Compound	Symmetry	Theory	Result
In₃SbTe₂	C2/m, No. 12	r²SCAN	volume of the conventional unit cell (12 atoms) 352.5 Å³; volume per atom 29.37 Å³
Ga₂InP₃	P3m1, No. 156	r²SCAN	volume of the conventional unit cell 133.2 Å³; number of formula units Z 1
CsKAuSb	P2₁/m, No. 11	GGA-PBEsol	volume of the conventional unit cell (Z = 2) 290.1 Å³
SbBN₂	R3, No. 146	MACE-MPA-0+D3(BJ) (machine-learned potential)	volume of the conventional unit cell (hexagonal axes, 36 atoms) 549.8 Å³